Calculated properties

We ran r2SCAN shifted to the HSE06 gap on Na3Ag2HP4O14 (P-1) and found that its computed absorption threshold measured from the band-gap energy is 0.02 eV, its direct absorption onset at α = 10 μm⁻¹ is 2.42 eV, its α at 589 nm (direct transitions only) is 0.00 per μm and its ideal solar cell efficiency η (thickness L = 0.5 μm, direct absorption) is 9.0 %.
We ran r2SCAN+U shifted to the HSE06 gap on rhombohedral Tc2NiBa4O12 (R-3m) and found that its computed absorption threshold measured from the band-gap energy is 0.12 eV, its direct absorption onset at α = 10 μm⁻¹ is 2.59 eV, its α at 589 nm (direct transitions only) is 0.00 per μm and its ideal solar cell efficiency η (thickness L = 0.5 μm, direct absorption) is 13.3 %.
We ran r2SCAN+rVV10 shifted to the HSE06 gap on orthorhombic ZnBa2AsP (Pmmn) and found that its computed absorption threshold measured from the band-gap energy is 0.48 eV, its direct absorption onset at α = 10 μm⁻¹ is 1.90 eV, its α at 589 nm (direct transitions only) is 13 per μm and its ideal solar cell efficiency η (thickness L = 0.5 μm, direct absorption) is 14.2 %.
We ran r2SCAN+U shifted to the HSE06 gap on h-MnTmO3 (remark: 4f levels left out) and found that its computed absorption threshold measured from the band-gap energy is 0.01 eV, its direct absorption onset at α = 10 μm⁻¹ is 4.06 eV, its α at 589 nm (direct transitions only) is 0.00 per μm and its ideal solar cell efficiency η (thickness L = 0.5 μm, direct absorption) is 9.3 %.